{"formula": "ScAlO₃(100) (Pnma)/RuSi(100) (P2₁3) heterojunction", "xc": "r2SCAN+rVV10 with HSE06 band edges", "valence offset (film less substrate) [eV]": -3.63, "conduction offset (film less substrate) [eV]": 2.21}
{"formula": "CaSO₄(001) (Cmcm)/AlN(10-10) (P6₃mc) heterojunction", "xc": "r2SCAN+rVV10 with HSE06 band edges", "valence offset (film less substrate) [eV]": -2.33, "conduction offset (film less substrate) [eV]": 0.247}
{"formula": "Ba₄As₂O(001) (I4/mmm)/MgS(100) (Fm-3m) heterojunction", "xc": "r2SCAN+rVV10 with HSE06 band edges", "valence offset (film less substrate) [eV]": 0.638, "conduction offset (film less substrate) [eV]": -2.06}
{"formula": "CuInSe₂(110) (I-42d)/AgInS₂(110) (I-42d) heterojunction, lattice match 2", "xc": "r2SCAN+rVV10 with dielectric-dependent hybrid r2SCAN band edges", "remark": "not checked against measurements", "valence offset (film less substrate) [eV]": 0.78, "conduction offset (film less substrate) [eV]": -0.20}
{"formula": "Fm-3m ZrO2(111) on Pnma Sr2Si(100)", "xc": "r2SCAN+rVV10 with HSE06 band edges", "valence offset (film less substrate) [eV]": -4.53, "conduction offset (film less substrate) [eV]": -0.331}
{"formula": "CaMg₂N₂(0001) (P-3m1)/HfO₂(111) (Fm-3m) heterojunction", "xc": "r2SCAN+rVV10 with HSE06 band edges", "valence offset (film less substrate) [eV]": 3.00, "conduction offset (film less substrate) [eV]": 0.871}
{"formula": "P4/mmm K2PtCl4(201) on F-43m BN(110)", "xc": "r2SCAN+rVV10 with HSE06 band edges", "valence offset (film less substrate) [eV]": 0.73, "conduction offset (film less substrate) [eV]": -2.00}
{"formula": "F-43m ZnS(100) on Cm AlGa3N4(010) [wurtzite (11-20)]", "xc": "r2SCAN+rVV10 with HSE06 band edges", "valence offset (film less substrate) [eV]": -0.190, "conduction offset (film less substrate) [eV]": -0.519}
{"formula": "MgGeN₂(010) (Pna2₁)/ScAl₃N₄(010) (Cm) [wurtzite (11-20)] heterojunction", "xc": "r2SCAN+rVV10 with HSE06 band edges", "valence offset (film less substrate) [eV]": 0.04, "conduction offset (film less substrate) [eV]": -0.83}
{"formula": "F-43m ScPdSb(100) on Fm-3m BaS(100)", "xc": "r2SCAN+rVV10 with HSE06 band edges", "valence offset (film less substrate) [eV]": 3.21, "conduction offset (film less substrate) [eV]": 0.55}
{"formula": "AlSb(100) (F-43m)/InPS₄(100) (I-4) heterojunction", "xc": "r2SCAN+rVV10 with HSE06 band edges", "valence offset (film less substrate) [eV]": 1.55, "conduction offset (film less substrate) [eV]": -0.361}
{"formula": "BiGaO₃(001) (Pcca)/SiC(110) (F-43m) heterojunction", "xc": "r2SCAN+rVV10 with HSE06 band edges", "valence offset (film less substrate) [eV]": -0.72, "conduction offset (film less substrate) [eV]": 0.00}
{"formula": "ScAlN₂(110) (Pmc2₁) [wurtzite (10-10)]/InAs(110) (F-43m) heterojunction", "xc": "r2SCAN+rVV10 with HSE06 band edges", "valence offset (film less substrate) [eV]": -2.02, "conduction offset (film less substrate) [eV]": 1.90}
{"formula": "AlGaN₂(110) (Pmc2₁) [wurtzite (10-10)]/MoTe₂(0001) (P6₃/mmc) heterojunction, lattice match 2", "xc": "r2SCAN+rVV10 with HSE06 band edges", "valence offset (film less substrate) [eV]": -1.45, "conduction offset (film less substrate) [eV]": 1.73}
{"formula": "TaBO₄(110) (I4₁/amd)/SnO₂(100) (P4₂/mnm) heterojunction", "xc": "r2SCAN+rVV10 with HSE06 band edges", "valence offset (film less substrate) [eV]": 0.432, "conduction offset (film less substrate) [eV]": 2.87}
{"formula": "GeSe(100) (Pnma)/Lu₂SiO₅(11-1) (C2/c) heterojunction", "xc": "r2SCAN+rVV10 with HSE06 band edges", "valence offset (film less substrate) [eV]": 3.53, "conduction offset (film less substrate) [eV]": -1.65}
{"formula": "Fm-3m CeO2(111) on I4/mmm Bi2O2Se(101)", "xc": "r2SCAN+rVV10 with HSE06 band edges", "valence offset (film less substrate) [eV]": -2.40}
{"formula": "BaMoO₄(001) (I4₁/a)/Si₃Ge(110) (P-4m2) [diamond structure (100)] heterojunction", "xc": "r2SCAN+rVV10 with HSE06 band edges", "valence offset (film less substrate) [eV]": -4.30, "conduction offset (film less substrate) [eV]": 0.40}
{"formula": "AlP(100) (F-43m)/GaP(100) (F-43m) heterojunction, lattice match 2", "expt.": "the interface of AlP with GaP (zincblende): valence band offset 0.55 eV (GaP's edge is the higher)", "xc": "r2SCAN+rVV10 with dielectric-dependent hybrid r2SCAN band edges", "valence offset (film less substrate) [eV]": -0.71}
{"formula": "InVO₄(010) (Cmcm)/TiO₂(110) (P4₂/mnm) heterojunction", "xc": "r2SCAN+rVV10 with HSE06 band edges", "valence offset (film less substrate) [eV]": -2.47, "conduction offset (film less substrate) [eV]": -1.20}
{"formula": "F-43m GaSb(110) on F-43m DyNiSb(110), fit 2", "xc": "r2SCAN+rVV10 with HSE06 band edges", "remark": "4f levels left out", "valence offset (film less substrate) [eV]": -0.0319, "conduction offset (film less substrate) [eV]": 0.151}
{"formula": "HfZrO₄(001) (P2₁) [ferroelectric hafnia (100)]/CdCN₂(01-12) (R-3m) heterojunction", "xc": "r2SCAN+rVV10 with HSE06 band edges", "valence offset (film less substrate) [eV]": -1.51, "conduction offset (film less substrate) [eV]": 0.610}
{"formula": "HgCdO₂(100) (C2/m)/GeTe(100) (Fm-3m) heterojunction", "xc": "r2SCAN+rVV10 with HSE06 band edges", "valence offset (film less substrate) [eV]": -2.12, "conduction offset (film less substrate) [eV]": -0.56}
{"formula": "GaSe(0001) (P-6m2)/La₃TaO₇(110) (Cmcm) heterojunction", "xc": "r2SCAN+rVV10 with HSE06 band edges", "valence offset (film less substrate) [eV]": 0.386, "conduction offset (film less substrate) [eV]": -2.76}
{"formula": "P21/c NdPO4(001) on P63/mmc MoTe2(0001)", "xc": "r2SCAN+rVV10 with HSE06 band edges", "remark": "4f levels left out", "valence offset (film less substrate) [eV]": -3.81, "conduction offset (film less substrate) [eV]": 2.50}
{"formula": "CaHI(001) (P4/nmm)/SrHfO₃(010) (Pnma) heterojunction", "xc": "r2SCAN+rVV10 with HSE06 band edges", "valence offset (film less substrate) [eV]": -0.57, "conduction offset (film less substrate) [eV]": -2.39}
{"formula": "KMgH₃(110) (Pm-3m)/SnO₂(100) (P4₂/mnm) heterojunction", "xc": "r2SCAN+rVV10 with HSE06 band edges", "valence offset (film less substrate) [eV]": 1.20, "conduction offset (film less substrate) [eV]": 1.97}
{"formula": "KNbO₃(100) (Amm2)/Mg₂Sn(111) (Fm-3m) heterojunction, lattice match 2", "xc": "r2SCAN+rVV10 with HSE06 band edges", "valence offset (film less substrate) [eV]": -3.63, "conduction offset (film less substrate) [eV]": -0.383}
{"formula": "InGaAs₂(001) (P-4m2) [zincblende (100)]/CaHCl(001) (P4/nmm) heterojunction", "xc": "r2SCAN+rVV10 with HSE06 band edges", "valence offset (film less substrate) [eV]": 2.28, "conduction offset (film less substrate) [eV]": -2.08}
{"formula": "Ba₃As₁₄(011) (P2₁/c)/SrAu₂O₄(112) (I4₁/a) heterojunction", "xc": "r2SCAN+rVV10 with HSE06 band edges", "valence offset (film less substrate) [eV]": 1.26, "conduction offset (film less substrate) [eV]": -0.106}
{"formula": "F-43m BN(100) on Pbcn BiVO4(010)", "xc": "r2SCAN+rVV10 with HSE06 band edges", "valence offset (film less substrate) [eV]": 1.59, "conduction offset (film less substrate) [eV]": 3.83}
{"formula": "Pnna SnWO4(010) on R-3m NaN3(01-12)", "xc": "r2SCAN+rVV10 with HSE06 band edges", "valence offset (film less substrate) [eV]": 1.03, "conduction offset (film less substrate) [eV]": -2.43}